First-principles data

* Ba2TiF6 [P2_1, monoclinic]: r²SCAN+U ΔEf -3.87 eV per atom
* PdCo2AuIn6 [Pm]: DFT-LDA (remark: doubtful: it includes the strain energy of another functional's geometry) ΔEf -0.18 eV per atom
* Li2PbThS4 [P2/m, monoclinic]: r2SCAN meta-GGA ΔEf -1.54 eV per atom
* bismuth orthotantalate [P2/c, monoclinic]: MACE-MPA-0 (machine-learned potential) ΔEf -2.41 eV per atom
* BaCuSiTe3 [Pc, monoclinic]: r2SCAN meta-GGA ΔEf -0.80 eV per atom
* Ba2BiInTe5 [Cmc2_1, orthorhombic]: r²SCAN+rVV10 ΔEf -1.18 eV per atom
* Y2Ni2O7 [Fd-3m, cubic]: r2SCAN meta-GGA ΔEf -2.28 eV per atom
* 1T-titanium(IV) telluride [P-3m1, trigonal]: r²SCAN+rVV10 ΔEf -0.83 eV per atom; vs expt.: formation enthalpy = -50.9 kcal/mol
* full-Heusler MnCo2Sb: HSE06 hybrid DFT ΔEf -0.25 eV per atom
* Cs2PdHgBr6 [I4/mmm, tetragonal]: LAK ΔEf -1.31 eV per atom
* sodium ferrate(IV) [P-1, triclinic]: r²SCAN+U ΔEf -1.61 eV per atom
* SiAs4O12 [Cmmm]: r2SCAN meta-GGA ΔEf -1.37 eV per atom